ordered Ga$_{0.75}$Al$_{0.25}$N in Amm2 by PBEsol → unit cell volume (16 atoms) 178.2 Å³, volume per atom 11.14 Å³
scheelite-type HoVO$_{4}$ by HSE06 → volume of the conventional unit cell 278.2 Å³, number of formula units Z 4, volume per atom 11.59 Å³
SrAu$_{3}$Ag$_{2}$ in P6/mmm by PBEsol → cell volume (Z = 1) 123.8 Å³
Co$_{2}$NiSi$_{6}$ in P$\bar{3}$m1 by PBEsol → volume of the unit cell (Z = 1) 113.4 Å³
Pb$_{2}$SnSSe$_{2}$ in I4/mmm by HSE06 → cell volume V (12 atoms) 334.9 Å³, volume per atom 27.91 Å³
CsKLi2Se2 in P4mm by PBEsol → volume of the unit cell 158.3 Å³, number of formula units Z 1
PtCoO2 in R-3m by HSE06 → conventional cell volume (hexagonal axes) 121.8 Å³, number of formula units Z 3
cubic double perovskite Ba$_{2}$YbTaO$_{6}$ by revPBE+D3 → volume of the conventional unit cell (Z = 4) 598.4 Å³
BaCaAu2As2 in P-3m1 by PBEsol → unit cell volume (6 atoms) 145.0 Å³, volume per atom 24.17 Å³
SrZnOsO4 in I4mm by MACE-MPA-0 (machine-learned potential) → volume of the unit cell 186.8 Å³, number of formula units Z 2, volume per atom 13.34 Å³
tetragonal SrCuO$_{2}$ by r²SCAN+U → unit cell volume 52.84 Å³, number of formula units Z 1, volume per atom 13.21 Å³
CaAgMg$_{2}$GaTe$_{5}$ in C222$_{1}$ by r²SCAN+rVV10 → unit cell volume (Z = 4) 1357 Å³
MnSiN2 in Pna21 by SevenNet-0 (machine-learned potential) → unit cell volume 178.2 Å³, number of formula units Z 4, volume per atom 11.14 Å³
Ag$_{7}$CmTiV$_{7}$O$_{8}$F$_{32}$ in P1 by r²SCAN → unit cell volume 728.0 Å³, number of atoms in the cell 56, volume per atom 13.00 Å³
MoSiC$_{2}$ in P$\bar{4}$m2 by PBEsol → unit cell volume 47.09 Å³, number of atoms in the cell 4
Ru$_{2}$AlSi$_{2}$ in P$\bar{3}$m1 by rMS-RPBEl → cell volume 72.09 Å³, number of formula units Z 1, volume per atom 14.42 Å³
VCo$_{2}$NiSi$_{2}$ in Pmn2$_{1}$ by SevenNet-l3i5 (machine-learned potential) → unit-cell volume (12 atoms) 140.0 Å³
ordered In$_{0.4}$Ga$_{0.6}$P in C2 by SevenNet-l3i5 (machine-learned potential) → volume of the unit cell 458.9 Å³, number of atoms in the cell 20, volume per atom 22.95 Å³
Zn$_{2}$SSe in P3m1 by r²SCAN → conventional cell volume 84.48 Å³, number of formula units Z 1
Ni$_{2}$Mn$_{3}$O$_{8}$ in P6$_{3}$mc by r²SCAN+U → unit cell volume 263.1 Å³, number of formula units Z 2
Si$_{2}$N in P4$_{2}$/mnm by PET-OMAD-S (machine-learned potential) → cell volume 109.4 Å³, number of atoms in the cell 6
Ba2Sr2Bi2O in I4/mmm by HSE12+SOC → unit cell volume 488.8 Å³, number of formula units Z 2
Ba$_{2}$ZrSnO$_{6}$ in Fm$\bar{3}$m by rigid-ion Morse (force field) → volume of the unit cell (40 atoms) 575.8 Å³
Er$_{2}$Ti$_{3}$Si$_{4}$ in P4$_{1}$2$_{1}$2 by r²SCAN → volume of the conventional unit cell (Z = 4) 631.8 Å³